Simulation summary

- Sr4O2(SO4)S (space group P1): DFT (r2SCAN) cell volume (Z = 6) 1272 Å³